compound  symmetry  system  method  remark  result  expt.
CaTiF₆  Fm-3m  -  HSE06+BSE  -  ground-state direct-exciton binding energy 3.801 eV; excitation energy of the lowest-lying bright excitonic state 4.510 eV; refractive index at 589 nm including excitonic effects 1.561  -
Na₃H₂At  I4/mmm  -1% biaxial strain in the (001) plane  HSE06+BSE  -  ground-state direct-exciton binding energy 0.641 eV; excitation energy of the lowest-lying bright excitonic state 3.939 eV; refractive index at 589 nm including excitonic effects 2.247  -
Sr2AgO2I  R-3m  -  HSE06+BSE  -  ground-state direct-exciton binding energy 0.792 eV; excitation energy of the lowest-lying bright excitonic state 3.314 eV; reflectance at 589 nm 14.59 %; 589 nm refractive index 2.236  -
LuScB₂O₆  R-3  +0.5% uniaxial strain along [0001]  HSE06+BSE  doubtful  ground-state direct-exciton binding energy 0.993 eV; excitation energy of the lowest-lying bright excitonic state 5.586 eV; refractive index at 589 nm including excitonic effects 1.914  -
CaOF  C2/m  +2.4% biaxial strain in the (001) plane  HSE06+BSE  -  ground-state direct-exciton binding energy 3.495 eV; refractive index at 589 nm including excitonic effects 1.681  -
C₈H₄N₂  P2₁/c  at 0.5 GPa  HSE06+BSE  -  ground-state direct-exciton binding energy 1.216 eV; excitation energy of the lowest-lying bright excitonic state 3.024 eV; refractive index at 589 nm including excitonic effects 1.974  -
KNa₂TlBrCl₃  Pm  +3% biaxial strain in the (001) plane  HSE06+BSE  -  ground-state direct-exciton binding energy 0.708 eV; excitation energy of the lowest-lying bright excitonic state 3.990 eV; refractive index at 589 nm including excitonic effects 1.977  -
KYO2  P63/mmc  at 10 GPa  HSE06+BSE  -  ground-state direct-exciton binding energy 0.662 eV; excitation energy of the lowest-lying bright excitonic state 5.344 eV; refractive index at 589 nm including excitonic effects 1.985  -
Kr  Im-3m  at 3 GPa  HSE06+BSE  -  ground-state direct-exciton binding energy 1.081 eV; excitation energy of the lowest-lying bright excitonic state 7.835 eV; refractive index at 589 nm including excitonic effects 1.655  Kr (solid, Fm-3m) at ambient pressure: exciton binding energy = 1.5 eV (Frenkel exciton, gap minus lowest exciton energy), refractive index = 1.346 (at 546.1 nm, solid at the triple point)
Xe  Im-3m  +2.4% shear strain between [001] and [110]  HSE06+BSE  -  ground-state direct-exciton binding energy 1.594 eV; excitation energy of the lowest-lying bright excitonic state 5.759 eV; refractive index at 589 nm including excitonic effects 1.596  unstrained Xe (fcc, Fm-3m): exciton binding energy = 1.02 eV (Wannier series Rydberg from n>1 states; n=1 exciton deviates, exciton series spectra); unstrained Xe (solid, Fm-3m): refractive index = 1.443 (at 546.1 nm, solid at the triple point)
LaTaO₄  C2/c  -  HSE06+BSE  doubtful  ground-state direct-exciton binding energy 0.856 eV; excitation energy of the lowest-lying bright excitonic state 5.001 eV; refractive index at 589 nm including excitonic effects 2.163  -
powellite (CaMoO₄)  -  at 6 GPa  HSE06+BSE  -  ground-state direct-exciton binding energy 1.260 eV; excitation energy of the lowest-lying bright excitonic state 4.016 eV; refractive index at 589 nm including excitonic effects 2.121  CaMoO4 (powellite, I41/a) at ambient pressure: refractive index = 1.97 (at 589 nm, anisotropic crystal)
KN₃  R-3m  -  G0W0+BSE  -  ground-state direct-exciton binding energy 4.151 eV; excitation energy of the lowest-lying bright excitonic state 6.430 eV; refractive index at 589 nm including excitonic effects 1.543  -
Mg2Sc3AlO8  R-3m  -  HSE06+BSE  -  ground-state direct-exciton binding energy 1.018 eV; excitation energy of the lowest-lying bright excitonic state 5.139 eV; refractive index at 589 nm including excitonic effects 1.897  -
vacancy-ordered double perovskite Cs₂GeCl₆  -  -  evGW+BSE  -  ground-state direct-exciton binding energy 1.811 eV; excitation energy of the lowest-lying bright excitonic state 5.051 eV; refractive index at 589 nm including excitonic effects 1.646  refractive index = 1.68 (I1_1, at 589 nm)
KSeO₄  P-1  +0.75% uniaxial strain along [100]  HSE06+BSE  -  ground-state direct-exciton binding energy 3.523 eV; excitation energy of the lowest-lying bright excitonic state 4.276 eV  -
Rb₂MgIBr₃  Immm  at 6 GPa  G0W0+BSE  -  ground-state direct-exciton binding energy 0.773 eV; excitation energy of the lowest-lying bright excitonic state 6.013 eV; refractive index at 589 nm including excitonic effects 1.871  -
AgLi₂InF₆  R3  on the lattice of NaLi2InF6  G0W0+BSE  -  ground-state direct-exciton binding energy 1.536 eV; refractive index at 589 nm including excitonic effects 1.536  -
Rb₂NaInF₆  I4/m  +3.6% biaxial strain in the (110) plane, other dimensions held  HSE06+BSE  -  ground-state direct-exciton binding energy 2.211 eV; excitation energy of the lowest-lying bright excitonic state 5.727 eV; refractive index at 589 nm including excitonic effects 1.506  -
YLuVAsO₈  I-4m2  -  HSE06+BSE  doubtful  ground-state direct-exciton binding energy 1.684 eV; excitation energy of the lowest-lying bright excitonic state 3.853 eV; refractive index at 589 nm including excitonic effects 2.010  -
COS  R3m  -  HSE06+BSE  -  ground-state direct-exciton binding energy 4.381 eV; excitation energy of the lowest-lying bright excitonic state 4.830 eV  -
TiCl2  R3m  sheet, 2 layers  HSE06+BSE  -  ground-state direct-exciton binding energy 0.525 eV; excitation energy of the lowest-lying bright excitonic state 1.130 eV  -
calcite CaCO3  R-3c  -  HSE06+BSE  -  ground-state direct-exciton binding energy 3.108 eV; excitation energy of the lowest-lying bright excitonic state 5.825 eV; refractive index at 589 nm including excitonic effects 1.718  refractive index = 1.6 (powder, chalk)
rutile-type ZrO₂  -  +3% biaxial strain in the (001) plane, other dimensions held  HSE06+BSE  -  ground-state direct-exciton binding energy 0.433 eV; refractive index at 589 nm including excitonic effects 2.275  unstrained ZrO2 (phase not stated): refractive index = 2.13